{"compound": "Cs2K2OsO4", "space_group": "C2/m", "system": "(010) surface, 9.6 Å film", "method": "r2SCAN+D3(BJ)", "surface electron affinity [eV]": 2.05}
{"compound": "InGa2P2Sb (010)", "space_group": "#8", "system": "8.2 Å thin film", "method": "PBEsol", "surface electron affinity [eV]": 4.06}
{"compound": "PtS2", "space_group": "#61", "system": "2D form, 2-layer stack", "method": "SCAN+rVV10", "surface electron affinity [eV]": 3.73}
{"compound": "Bi2InS4Cl (10-1)", "space_group": "#12", "system": "top layer S, then S and Bi, from the bulk band edges", "method": "HSE06", "surface electron affinity [eV]": 4.76}
{"compound": "KNO2 (001)", "space_group": "#14", "system": "16.8 Å thin film", "method": "LDA", "surface electron affinity [eV]": 2.73}
{"compound": "Ag2SiS3 (100)", "space_group": "#14", "system": "top layer Ag, then S, from the bulk band edges", "method": "r2SCAN", "surface electron affinity [eV]": 3.88}
{"compound": "C2H10F10N2Np2 (100)", "space_group": "#15", "system": "top layer F, then 2 F, from the bulk band edges", "method": "r2SCAN+rVV10", "surface electron affinity [eV]": 5.31}
{"compound": "Sr2VO4", "space_group": "Pna21", "system": "(100) surface, ending in O over Sr, SrO, SrO, VO, O, O, VO, SrO, SrO, Sr, O and SrO2, from the bulk band edges", "method": "r2SCAN+U", "remark": "The ionisation energy lies outside the usual range, so it may be wrong", "surface electron affinity [eV]": 0.60}
{"compound": "LaPtAs (110)", "space_group": "#109", "system": "8.9 Å thin film", "method": "r2SCAN", "surface electron affinity [eV]": 3.56}
{"compound": "GeP", "system": "2D form, bilayer, parallel stacking, P over Ge", "method": "HISS", "electron affinity [eV]": 4.37}
{"compound": "PbSb2Te4", "space_group": "R-3m", "system": "(10-14) surface, ending in Te over Sb, from the bulk band edges", "method": "HSE06", "surface electron affinity [eV]": 4.16}
{"compound": "ordered CuInTe1.5S0.5 (110)", "space_group": "#5", "system": "top layer Te, then In, from the bulk band edges", "method": "HSE06", "surface electron affinity [eV]": 4.26}
{"compound": "BiPO4", "space_group": "Cmcm", "system": "(100) surface, 3.5 Å film", "method": "r2SCAN+D3(BJ)-ATM", "surface electron affinity [eV]": 3.89}
{"compound": "InSb5Se4Te5", "space_group": "#8", "system": "2D form, 2-layer stack", "method": "sX-LDA", "remark": "doubtful", "surface electron affinity [eV]": 4.64}
{"compound": "GaAl3N4", "space_group": "Pmn21", "system": "(010) surface, ending in GaAlN2 over Al2N2, from the bulk band edges", "method": "HSE06", "surface electron affinity [eV]": 1.72}
{"compound": "Cu2Al2TeSe3", "space_group": "C2", "system": "(110) surface, ending in Cu over Se, from the bulk band edges", "method": "HSE06", "surface electron affinity [eV]": 3.63}